| formula | space group | case | method | remark | substitution energy E_sub [eV] |
|---|---|---|---|---|---|
| cubic ZrV4Mo | No. 216 | Nb_V defect, site fraction 1/16 | DFT-r2SCAN | - | 0.25 |
| In3AlP2Sb2 | Cmm2 | As substituting for Sb, 1 in 8 | DFT-r2SCAN | - | -0.55 |
| Ta10Ga6N | P-31m | Cd substituting for Ga, 1 in 12 | DFT (LDA) | doubtful: it includes the strain energy of another functional's geometry | 2.17 |
| orthorhombic KNbO3 | - | Re_Nb defect, site fraction 1/6 | PET-OMat-S (machine-learned potential) | - | 4.21 |
| CuH3NCl | I213 | S substituting for Cl, 1 in 8 | r2SCAN+D3(BJ)-ATM | - | 1.84 |
| high-pressure clinoenstatite (MgSiO3) | - | C_Si defect, site fraction 1/8 | DFT-HSE06 | - | 6.13 |
| Ag2SiTe3 | Cm | Hg substituting for Ag, 1 in 12 | OFR2 | doubtful: it includes the strain energy of another functional's geometry | 0.53 |
| tetragonal Ca3Ni4Cu4 | No. 121 | Fe_Cu defect, site fraction 1/12 | DFT-r2SCAN | - | 0.72 |
| monoclinic HfZrTaSi6 | No. 3 | W_Ta defect, site fraction 1/4 | DFT-HSE06 | doubtful: it includes the strain energy of another functional's geometry | 0.70 |
| HfNb2Se6 | - | Sb_Nb defect in a sheet, site fraction 1/6 | DFT-HSE06 | doubtful: it includes the strain energy of another functional's geometry | 2.16 |
| trigonal IrSn | No. 164 | Pb_Ir defect, site fraction 1/18 | MS-PBEl | doubtful: it includes the strain energy of another functional's geometry | 1.66 |
| orthorhombic Ba5Ag2Sn | No. 69 | Pb_Ag defect, site fraction 1/8 | PET-MAD-S 1.6 (machine-learned potential) | - | -1.29 |
| hexagonal TiIrGe | No. 194 | Zr_Ti defect, site fraction 1/12 | DFT-HSE06 | doubtful: it includes the strain energy of another functional's geometry | -0.08 |
| PdNi2Sn | P4/mmm | Ag substituting for Pd, 1 in 8 | optPBE-vdW | doubtful: it includes the strain energy of another functional's geometry | 0.87 |
| triclinic Ta2W3S8Se2 | No. 1 | vanadium dopant on a tantalum site (site 2 of 2), site fraction 1/4 | rev-vdW-DF2 | doubtful: it includes the strain energy of another functional's geometry | 0.58 |
| tetragonal NbSiSb | No. 129 | Bi_Sb defect, site fraction 1/8 | DFT-PBEsol | - | 0.77 |
| orthorhombic ZnCrNiO4 | No. 74 | N_O defect (next to 1 Cr, 2 Ni and 1 Zn), site fraction 1/16 | DFT-PBEsol | - | 2.66 |
| trigonal In7GaSe4S4 | No. 156 | I_S defect (site 2 of 4), site fraction 1/12 | SG4 | doubtful: it includes the strain energy of another functional's geometry | 1.24 |
| A15 Mo3Ge | Pm-3n | Bi substituting for Mo, 1 in 24 | SG4 | doubtful: it includes the strain energy of another functional's geometry | 4.10 |
| triclinic RuSi4P4 | No. 1 | Sn_Si defect (site 2 of 4), site fraction 1/16 | DFT-HSE06 | doubtful: it includes the strain energy of another functional's geometry | 0.96 |
| wurtzite MgSe | - | Bi_Se defect, site fraction 1/36 | DFT-PBEsol | - | 3.79 |
| Li2SiO3 | Cmc21 | Al substituting for Si, 1 in 6 | LAK | doubtful: it includes the strain energy of another functional's geometry | 2.56 |
| Zn2SiO4-V | - | S_O defect (site 1 of 4), site fraction 1/16 | DFT-PBEsol | - | 4.22 |
| orthorhombic Cu2GeS3 | No. 44 | Mg_Cu defect, site fraction 1/10 | DFT-r2SCAN | - | -1.62 |